First-principles data

Formula	Space group	Method	Remark	Result
chalcopyrite cadmium tin phosphide	-	PBE+D3	-	cell volume V 407.5 Å³; number of formula units Z 4; volume per atom 25.47 Å³
manganese disulfide	P-3m1	DFT-LDA	-	unit-cell volume (Z = 1) 44.82 Å³; volume per atom 14.94 Å³
rock-salt YP	Fm-3m	r²SCAN	-	unit cell volume (Z = 4) 183.2 Å³; volume per atom 22.90 Å³
Ni$_{4}$Pd$_{5}$	I4/mmm	r²SCAN	-	cell volume V (Z = 2) 237.2 Å³; volume per atom 13.18 Å³
HfTiNi2Si2	Amm2	SevenNet-l3i5 (machine-learned potential)	doubtful: it relaxed to a cell whose proportions differ from the given one's by over 8%	cell volume V 173.2 Å³; number of formula units Z 2
Rb$_{2}$MoBr$_{5}$I	I4mm	SevenNet-l3i5 (machine-learned potential)	-	unit cell volume (18 atoms) 656.2 Å³
zirconium disulfide	P2$_{1}$/c	GFN1-xTB (tight binding)	-	unit cell volume (Z = 4) 253.1 Å³
Pd$_{3}$Al$_{7}$	Im-3m	EAM (force field)	-	volume of the unit cell (Z = 4) 719.0 Å³
BiAuTe$_{3}$Cl	P-3m1	r²SCAN+D4	-	volume of the conventional unit cell (Z = 2) 361.4 Å³
LaYLu$_{2}$O$_{6}$	P4/mmm	r²SCAN	-	unit-cell volume (10 atoms) 147.3 Å³; volume per atom 14.73 Å³
SnSiS2Te2	P21	rev-vdW-DF2	-	unit cell volume 374.1 Å³; number of atoms in the cell 12
Ga$_{7}$Ge$_{9}$Te$_{8}$	R3m	optB86b-vdW	-	unit cell volume (hexagonal axes) 2031 Å³; number of formula units Z 3
HfTi4MnSb2	I4/mcm	r²SCAN	-	volume of the conventional unit cell 590.1 Å³; number of formula units Z 4
Na$_{11}$Zr$_{24}$N$_{36}$	Cm	r²SCAN	-	unit-cell volume 1918 Å³; number of formula units Z 2
Ho5Fe2C7	Cmmm	GGA-PBE	-	unit cell volume 376.0 Å³; number of atoms in the cell 28
TaRuCuPt	Pmmm	BEEF-vdW	-	unit cell volume (4 atoms) 59.42 Å³
In3AlAs2Bi2	Fmm2	PET-OMAD-S (machine-learned potential)	-	unit cell volume 999.7 Å³; number of atoms in the cell 32
GeAs2Te4	R3m	rev-vdW-DF2	-	unit cell volume (hexagonal axes, 21 atoms) 584.2 Å³
Ca$_{2}$CoAg	P4/mmm	PET-OMat-S (machine-learned potential)	-	unit cell volume (4 atoms) 90.92 Å³; volume per atom 22.73 Å³
Zr$_{3}$InC	Cmcm	r²SCAN	-	unit cell volume (20 atoms) 383.4 Å³
TiWO5	Amm2	PET-OMat-S (machine-learned potential)	-	volume of the unit cell 188.2 Å³; number of atoms in the cell 14
Li$_{2}$ZnNb$_{4}$O$_{12}$	P1	r²SCAN	-	cell volume V 214.7 Å³; number of formula units Z 1
Ta$_{2}$NbN	C222$_{1}$	r²SCAN	-	volume of the unit cell 237.1 Å³; number of atoms in the cell 16
Ba$_{2}$HgP$_{2}$	I4/mmm	GGA-PBEsol	-	unit cell volume 339.5 Å³; number of atoms in the cell 10